Calculated properties

r2SCAN+rVV10 run on GeSe₄Si (space group I4̄, #82) finished: magnetic moment = 0.00 μB/formula unit
r²SCAN run on Au₅Mo (space group Cmmm, #65) (remark: not the ground state) finished: total magnetization = 3.08 μB per formula unit
r2SCAN+rVV10 run on AgCl₆HgNp (space group P312, #149) finished: total magnetization = 4.00 μB per formula unit
r2SCANh run on CdS₃Zn₂ (space group Cmc2₁, #36) finished: net moment per formula unit = 0.00 μB
DFT-LDA run on IrSi₃ (space group P6₃mc, #186) finished: total spin moment per formula unit = 0.00 μB
r²SCAN run on Cu₂HgSe₂SnTe₂ (space group C2, #5) finished: net moment m per formula unit = 0.00 Bohr magnetons
GGA-PBE run on Ba₂O₆Os (space group P3̄m1, #164) finished: net magnetic moment = 0.00 μB per formula unit
DFT-LDA run on Mn3Cu2Cd3 (space group Immm) (remark: another spin order may be lower) finished: net magnetic moment = 11.02 μB per formula unit
rev-vdW-DF2 run on BiCa (space group Fm3̄m, #225) finished: total spin moment = 0.00 μB/formula unit
revPBE+U run on Ag₅EuKPd₅ (space group Cmm2, #35) (remark: another spin order may be lower) finished: net moment = 6.99 μB/formula unit
DFT-LDA run on MnNi₄Pt (space group P2/m, #10) (remark: another spin order may be lower) finished: total magnetization = 5.80 μB per formula unit
r²SCAN run on Fe2Pt3Pd7 (space group C2/m) (remark: another spin order may be lower) finished: net moment m per formula unit = 9.94 Bohr magnetons
GGA-PBEsol run on Au₂MgZr (space group Fm3̄m, #225) finished: net moment m per formula unit = 0.00 Bohr magnetons
r²SCAN run on CoNb (space group R3̄m, #166) finished: total magnetic moment = 1.50 μB per formula unit
HSEsol run on yttrium aluminium monoclinic (Al₂O₉Y₄) finished: total spin moment = 0.00 μB/formula unit
r²SCAN run on KHgCd (space group Pnma) finished: magnetic moment = 0.00 μB/formula unit